DFT results

DFT-PBEsol predicts that the (01-12) rhombohedral Hf3O surface [No. 167] has a work function φ of 3.71 eV. DFT-r2SCAN gives the (114) surface of Cu3Si [I4/mmm] (ending in Cu3Si over Cu3Si) a work function φ of 4.88 eV.